HSE06+BSE gives ScAlN₂ (space group C2/m, No. 12) a n at 589 nm including e–h interaction of 2.535.
HSE06+BSE predicts that BaSiO₃ (space group P2₁2₁2₁, No. 19) (under an applied pressure of 1.5 GPa) has a n at 589 nm including e–h interaction of 1.788. When BaSiO3 (P212121) at ambient pressure is measured, the refractive index is 1.67.
HSE06+BSE gives Na₂AlGaSSe₃ (space group P1, No. 1) a n at 589 nm including e–h interaction of 2.498.